First-principles data

Cu2NiSn (space group P4/mmm)
functional: CHGNet 0.3.0 (machine-learned potential)
unit cell volume: 55.40 Å³
number of atoms in the cell: 4
volume per atom: 13.85 Å³

rhombohedral In₃GaAl₃P₇ (indium gallium aluminum phosphide) (space group R3m, No. 160)
functional: DFT-PBEsol
unit cell volume (hexagonal axes, Z = 3): 942.5 Å³